{"formula": "Ba₂Au₃GaSb₄", "sg": "No. 115", "xc": "r²SCAN+rVV10", "electrons per atom (filled shells, Ba 5p)": 6.0, "band centre from the Fermi level (filled shells, Ba 5p) [eV]": -14.15, "electrons per atom (filled shells, Au 5d)": 9.7, "band centre from the Fermi level (filled shells, Au 5d) [eV]": -5.01, "electrons per atom (filled shells, Ga 4s)": 1.5, "band centre from the Fermi level (filled shells, Ga 4s) [eV]": -5.93}
{"formula": "FeNi₃Ga₂", "sg": "No. 164", "xc": "DFT (r2SCAN)", "electrons per atom (filled shells, Ga 4p)": 2.6, "band centre from the Fermi level (filled shells, Ga 4p) [eV]": -4.39}
{"formula": "Hf₃Ta₂Ge₃", "sg": "No. 193", "xc": "DFT (r2SCAN)", "electrons per atom (filled shells, Ge 4p)": 3.0, "band centre from the Fermi level (filled shells, Ge 4p) [eV]": -3.82}
{"formula": "HfVTe₄", "sg": "No. 10", "xc": "r²SCAN+rVV10", "electrons per atom (filled shells, Hf 5d)": 2.9, "electrons per atom (filled shells, V 3d)": 3.8, "band centre from the Fermi level (filled shells, V 3d) [eV]": -1.60, "electrons per atom (filled shells, Te 5s)": 1.8, "band centre from the Fermi level (filled shells, Te 5s) [eV]": -10.92, "electrons per atom (filled shells, Te 5p)": 4.3}
{"formula": "Sr₂MgAg₄Al₃", "sg": "No. 115", "xc": "DFT (r2SCAN)", "electrons per atom (filled shells, Ag 4d)": 9.8, "band centre from the Fermi level (filled shells, Ag 4d) [eV]": -5.39, "electrons per atom (filled shells, Al 3p)": 2.8, "band centre from the Fermi level (filled shells, Al 3p) [eV]": -2.15}
{"formula": "silver tantalate (AgTaO₃)", "sg": "No. 167", "xc": "DFT (r2SCAN)", "electrons per atom (filled shells, Ag 4d)": 9.9, "band centre from the valence band top (filled shells, Ag 4d) [eV]": -1.25, "electrons per atom (filled shells, Ta 5d)": 2.3, "band centre from the valence band top (filled shells, Ta 5d) [eV]": -4.59, "electrons per atom (filled shells, O 2p)": 5.0, "band centre from the valence band top (filled shells, O 2p) [eV]": -3.14}
{"formula": "Sc₆Si₂Te₃Se", "sg": "No. 12", "xc": "DFT (r2SCAN)", "electrons per atom (filled shells, Te 5p)": 4.7, "band centre from the Fermi level (filled shells, Te 5p) [eV]": -3.89, "electrons per atom (filled shells, Se 4p)": 4.8, "band centre from the Fermi level (filled shells, Se 4p) [eV]": -4.90}
{"formula": "C₁₆H₁₀BrN₄O₃Re", "sg": "No. 2", "xc": "r²SCAN+rVV10", "electrons per atom (filled shells, Re 5d)": 5.8, "band centre from the valence band top (filled shells, Re 5d) [eV]": -2.24, "electrons per atom (filled shells, C 2p)": 2.6, "band centre from the valence band top (filled shells, C 2p) [eV]": -5.38, "electrons per atom (filled shells, O 2p)": 4.4, "band centre from the valence band top (filled shells, O 2p) [eV]": -5.78}
{"formula": "VW₄Mo₃", "sg": "No. 71", "xc": "DFT (r2SCAN)", "electrons per atom (filled shells, V 3d)": 3.8, "band centre from the Fermi level (filled shells, V 3d) [eV]": -1.95, "electrons per atom (filled shells, W 5d)": 4.9, "band centre from the Fermi level (filled shells, W 5d) [eV]": -2.96, "electrons per atom (filled shells, Mo 4d)": 5.2, "band centre from the Fermi level (filled shells, Mo 4d) [eV]": -2.89}
{"formula": "Co6Zn2CN", "sg": "P4/mmm", "xc": "DFT (r2SCAN)", "electrons per atom (filled shells, Co 3d)": 7.8, "band centre from the Fermi level (filled shells, Co 3d) [eV]": -2.03, "electrons per atom (filled shells, Zn 3d)": 10, "band centre from the Fermi level (filled shells, Zn 3d) [eV]": -7.10, "electrons per atom (filled shells, C 2p)": 3.5, "band centre from the Fermi level (filled shells, C 2p) [eV]": -5.74}
{"formula": "CsRbPaO₄", "sg": "No. 107", "xc": "DFT (r2SCAN)", "electrons per atom (filled shells, Cs 5p)": 5.9, "band centre from the Fermi level (filled shells, Cs 5p) [eV]": -7.00, "electrons per atom (filled shells, Rb 4p)": 5.9, "band centre from the Fermi level (filled shells, Rb 4p) [eV]": -9.75, "electrons per atom (filled shells, Pa 6d)": 1.7, "band centre from the Fermi level (filled shells, Pa 6d) [eV]": -2.73}
{"formula": "rock-salt cesium fluoride", "sg": "No. 225", "xc": "DFT (r2SCAN)", "electrons per atom (filled shells, Cs 5p)": 5.9, "band centre from the valence band top (filled shells, Cs 5p) [eV]": -5.43, "electrons per atom (filled shells, F 2p)": 5.9, "band centre from the valence band top (filled shells, F 2p) [eV]": -0.50}
{"formula": "Ni₂TaGa", "sg": "No. 194", "xc": "DFT (r2SCAN)", "electrons per atom (filled shells, Ga 4p)": 2.7, "band centre from the Fermi level (filled shells, Ga 4p) [eV]": -3.78}
{"formula": "C₁₇H₁₆N₂S₃", "sg": "No. 2", "xc": "r²SCAN+rVV10", "electrons per atom (filled shells, C 2p)": 2.8, "band centre from the valence band top (filled shells, C 2p) [eV]": -5.41, "electrons per atom (filled shells, H 1s)": 0.7, "band centre from the valence band top (filled shells, H 1s) [eV]": -6.18, "electrons per atom (filled shells, N 2p)": 3.0, "band centre from the valence band top (filled shells, N 2p) [eV]": -6.51}
{"formula": "Ce2Sn5", "sg": "Cmmm", "xc": "DFT (r2SCAN)", "electrons per atom (filled shells, Sn 5p)": 2.4, "band centre from the Fermi level (filled shells, Sn 5p) [eV]": -2.59}
{"formula": "YScPt₂Ga₄", "sg": "No. 38", "xc": "DFT (r2SCAN)", "electrons per atom (filled shells, Y 4d)": 2.1, "band centre from the Fermi level (filled shells, Y 4d) [eV]": -2.86, "electrons per atom (filled shells, Sc 3d)": 1.8, "band centre from the Fermi level (filled shells, Sc 3d) [eV]": -2.02, "electrons per atom (filled shells, Pt 5d)": 8.9, "band centre from the Fermi level (filled shells, Pt 5d) [eV]": -3.82}
{"formula": "HfZr₂NiPd₃As₄", "sg": "No. 6", "xc": "DFT (r2SCAN)", "electrons per atom (filled shells, Hf 5d)": 3.1, "band centre from the Fermi level (filled shells, Hf 5d) [eV]": -3.26, "electrons per atom (filled shells, Zr 4d)": 3.0, "band centre from the Fermi level (filled shells, Zr 4d) [eV]": -2.98, "electrons per atom (filled shells, Ni 3d)": 8.9, "band centre from the Fermi level (filled shells, Ni 3d) [eV]": -2.06}
{"formula": "Co₅Ni", "sg": "No. 8", "xc": "DFT (r2SCAN)", "electrons per atom (filled shells, Co 3d)": 7.8, "band centre from the Fermi level (filled shells, Co 3d) [eV]": -2.80, "electrons per atom (filled shells, Ni 3d)": 8.8, "band centre from the Fermi level (filled shells, Ni 3d) [eV]": -2.54}
{"formula": "C₅H₈AgBrN₂", "sg": "No. 12", "xc": "r²SCAN+rVV10", "electrons per atom (filled shells, Ag 4d)": 9.8, "band centre from the valence band top (filled shells, Ag 4d) [eV]": -3.09, "electrons per atom (filled shells, C 2p)": 2.9, "band centre from the valence band top (filled shells, C 2p) [eV]": -5.78, "electrons per atom (filled shells, N 2p)": 3.0, "band centre from the valence band top (filled shells, N 2p) [eV]": -6.41}
{"formula": "Ba₄In₂O", "sg": "No. 11", "xc": "DFT (r2SCAN)", "electrons per atom (filled shells, Ba 5p)": 5.9, "band centre from the Fermi level (filled shells, Ba 5p) [eV]": -14.18, "electrons per atom (filled shells, In 5s)": 1.5, "band centre from the Fermi level (filled shells, In 5s) [eV]": -4.92, "electrons per atom (filled shells, In 5p)": 3.0, "band centre from the Fermi level (filled shells, In 5p) [eV]": -0.81}
{"formula": "Rh₂Zn₅Ga", "sg": "No. 55", "xc": "DFT (r2SCAN)", "electrons per atom (filled shells, Ga 4p)": 2.9, "band centre from the Fermi level (filled shells, Ga 4p) [eV]": -4.40}
{"formula": "Ba₃CuGa₃", "sg": "No. 12", "xc": "DFT (r2SCAN)", "electrons per atom (filled shells, Ba 5p)": 5.9, "band centre from the Fermi level (filled shells, Ba 5p) [eV]": -14.01, "electrons per atom (filled shells, Cu 3d)": 9.7, "band centre from the Fermi level (filled shells, Cu 3d) [eV]": -2.94, "electrons per atom (filled shells, Ga 4s)": 1.5, "band centre from the Fermi level (filled shells, Ga 4s) [eV]": -5.67}
{"formula": "CoNiSb₄", "sg": "No. 10", "xc": "DFT (r2SCAN)", "electrons per atom (filled shells, Sb 5p)": 3.3, "band centre from the Fermi level (filled shells, Sb 5p) [eV]": -3.25}
{"formula": "BaFePuO₆", "sg": "No. 163", "xc": "r²SCAN+U", "electrons per atom (filled shells, Pu 5f)": 4.7, "band centre from the valence band top (filled shells, Pu 5f) [eV]": -2.17, "electrons per atom (filled shells, O 2p)": 4.7, "band centre from the valence band top (filled shells, O 2p) [eV]": -2.44}
{"formula": "Y₈P₄S₃", "sg": "No. 12", "xc": "DFT (r2SCAN)", "electrons per atom (filled shells, Y 4d)": 2.1, "electrons per atom (filled shells, P 3p)": 4.0, "band centre from the Fermi level (filled shells, P 3p) [eV]": -3.23, "electrons per atom (filled shells, S 3p)": 4.7, "band centre from the Fermi level (filled shells, S 3p) [eV]": -5.12}
{"formula": "Rb3La2NdS6", "sg": "C2/m", "xc": "r²SCAN+rVV10", "electrons per atom (filled shells, S 3p)": 4.9, "band centre from the valence band top (filled shells, S 3p) [eV]": -1.00}
{"formula": "Ba₂NpSe₂S₂", "sg": "No. 139", "xc": "r²SCAN+rVV10", "electrons per atom (filled shells, Ba 5p)": 6.0, "band centre from the valence band top (filled shells, Ba 5p) [eV]": -13.00, "electrons per atom (filled shells, Np 6d)": 2.6, "electrons per atom (filled shells, Np 5f)": 4.0, "band centre from the valence band top (filled shells, Np 5f) [eV]": -0.78, "electrons per atom (filled shells, Se 4p)": 5.0}
{"formula": "KMn(CO₃)F", "sg": "No. 188", "xc": "r²SCAN+U", "electrons per atom (filled shells, K 3p)": 6.0, "band centre from the valence band top (filled shells, K 3p) [eV]": -12.12, "electrons per atom (filled shells, Mn 3d)": 5.2, "band centre from the valence band top (filled shells, Mn 3d) [eV]": -1.95, "electrons per atom (filled shells, C 2p)": 1.4, "band centre from the valence band top (filled shells, C 2p) [eV]": -6.63}
{"formula": "SrCaSn₃", "sg": "No. 63", "xc": "DFT (r2SCAN)", "electrons per atom (filled shells, Sn 5s)": 1.6, "band centre from the Fermi level (filled shells, Sn 5s) [eV]": -7.29, "electrons per atom (filled shells, Sn 5p)": 3.2, "band centre from the Fermi level (filled shells, Sn 5p) [eV]": -2.30}
{"formula": "Y₂Rh₁₂P₇", "sg": "No. 147", "xc": "DFT (r2SCAN)", "electrons per atom (filled shells, Y 4d)": 2.1, "band centre from the Fermi level (filled shells, Y 4d) [eV]": -3.50, "electrons per atom (filled shells, Rh 4d)": 8.2, "band centre from the Fermi level (filled shells, Rh 4d) [eV]": -3.29, "electrons per atom (filled shells, P 3p)": 3.4, "band centre from the Fermi level (filled shells, P 3p) [eV]": -5.54}
{"formula": "RbVBP₂O₈(OH)", "sg": "No. 14", "xc": "r²SCAN+U", "electrons per atom (filled shells, Rb 4p)": 6.0, "band centre from the valence band top (filled shells, Rb 4p) [eV]": -10.02, "electrons per atom (filled shells, V 3d)": 3.0, "band centre from the valence band top (filled shells, V 3d) [eV]": -2.27, "electrons per atom (filled shells, H 1s)": 0.3, "band centre from the valence band top (filled shells, H 1s) [eV]": -8.60}
{"formula": "Ca₂TeBr₂", "sg": "No. 164", "xc": "r²SCAN+rVV10", "electrons per atom (filled shells, Te 5s)": 1.8, "band centre from the valence band top (filled shells, Te 5s) [eV]": -9.79, "electrons per atom (filled shells, Te 5p)": 5.4, "band centre from the valence band top (filled shells, Te 5p) [eV]": -1.27, "electrons per atom (filled shells, Br 4p)": 5.7, "band centre from the valence band top (filled shells, Br 4p) [eV]": -2.84}